Computed values

According to HSE06, MgAl2Se4 in I-42m has an atomic volume of 25.4 Å³/atom.